{"formula": "K₃Sc₃SnS₈", "sg": "R3̄m, #166", "xc": "DFT-r2SCAN", "root-mean-square displacement of sulfur along the c axis at 298 K [Å]": 0.097, "rms thermal displacement of S atoms normal to the c axis at 298 K [Å]": 0.091}
{"formula": "BaCaFeN₂", "sg": "C2/m, #12", "xc": "DFT-r2SCAN", "√⟨u_a²⟩ of Ba at 298 K [Å]": 0.094, "rms displacement of Ba along the b axis at 298 K [Å]": 0.091, "root-mean-square displacement of barium along the c axis at 298 K [Å]": 0.100, "√⟨u_a²⟩ of Ca at 298 K [Å]": 0.092, "rms displacement of Ca along the b axis at 298 K [Å]": 0.091, "root-mean-square displacement of calcium along the c axis at 298 K [Å]": 0.098}
{"formula": "coesite (silicon dioxide)", "xc": "DFT-r2SCAN", "√⟨u_a²⟩ of Si at 298 K [Å]": 0.068, "rms displacement of Si along the b axis at 298 K [Å]": 0.065, "root-mean-square displacement of silicon along the c axis at 298 K [Å]": 0.070, "√⟨u_a²⟩ of O at 298 K [Å]": 0.094, "rms displacement of O along the b axis at 298 K [Å]": 0.091, "root-mean-square displacement of oxygen along the c axis at 298 K [Å]": 0.095}
{"formula": "Nb₂RuPtSn₂", "sg": "I4̄2d, #122", "xc": "DFT-r2SCAN", "root-mean-square displacement of niobium along the c axis at 298 K [Å]": 0.060, "rms thermal displacement of Nb atoms normal to the c axis at 298 K [Å]": 0.061, "root-mean-square displacement of ruthenium along the c axis at 298 K [Å]": 0.060, "rms thermal displacement of Ru atoms normal to the c axis at 298 K [Å]": 0.061, "root-mean-square displacement of platinum along the c axis at 298 K [Å]": 0.062, "rms thermal displacement of Pt atoms normal to the c axis at 298 K [Å]": 0.062}
{"formula": "calcium metasilicate-walstromite", "xc": "DFT-r2SCAN", "√⟨u_a²⟩ of Ca at 298 K [Å]": 0.092, "rms displacement of Ca along the b axis at 298 K [Å]": 0.090, "root-mean-square displacement of calcium along the c axis at 298 K [Å]": 0.084, "√⟨u_a²⟩ of Si at 298 K [Å]": 0.075, "rms displacement of Si along the b axis at 298 K [Å]": 0.074, "root-mean-square displacement of silicon along the c axis at 298 K [Å]": 0.071}
{"formula": "CoRhAsO₆", "sg": "P3̄1c, #163", "xc": "r²SCAN+U", "root-mean-square displacement of oxygen along the c axis at 298 K [Å]": 0.072, "rms thermal displacement of O atoms normal to the c axis at 298 K [Å]": 0.067}
{"formula": "ThNBr", "sg": "P4/nmm", "xc": "r²SCAN+rVV10", "root-mean-square displacement of thorium along the c axis at 298 K [Å]": 0.087, "rms thermal displacement of Th atoms normal to the c axis at 298 K [Å]": 0.063, "root-mean-square displacement of nitrogen along the c axis at 298 K [Å]": 0.100, "rms thermal displacement of N atoms normal to the c axis at 298 K [Å]": 0.069, "root-mean-square displacement of bromine along the c axis at 298 K [Å]": 0.103, "rms thermal displacement of Br atoms normal to the c axis at 298 K [Å]": 0.106}
{"formula": "NbO(PO4)", "sg": "Pna21", "xc": "DFT-r2SCAN", "√⟨u_a²⟩ of Nb at 298 K [Å]": 0.070, "rms displacement of Nb along the b axis at 298 K [Å]": 0.067, "root-mean-square displacement of niobium along the c axis at 298 K [Å]": 0.069, "√⟨u_a²⟩ of P at 298 K [Å]": 0.067, "rms displacement of P along the b axis at 298 K [Å]": 0.070, "root-mean-square displacement of phosphorus along the c axis at 298 K [Å]": 0.070}
{"formula": "KCd(CO₃)F", "sg": "P6̄c2, #188", "xc": "DFT-r2SCAN", "root-mean-square displacement of oxygen along the c axis at 298 K [Å]": 0.173, "rms thermal displacement of O atoms normal to the c axis at 298 K [Å]": 0.114, "root-mean-square displacement of fluorine along the c axis at 298 K [Å]": 0.093, "rms thermal displacement of F atoms normal to the c axis at 298 K [Å]": 0.239}